{"formula": "La3InTe2", "sg": "C2/m", "case": "temperature: 300", "xc": "hybrid DFT (HSE06)", "share of the heat-carrying phonons' scattering that is by four-phonon collisions at 300 K by the Boltzmann equation in HSE06 [%]": 11.8, "free path beyond which half of the heat is carried at 300 K by the Boltzmann equation in HSE06 [nm]": 36.4}